Computed values

Calculations on MnRe2O8 (C2/m) with r²SCAN+U+rVV10 yield a total magnetic moment per atom of 0.00 μB/atom.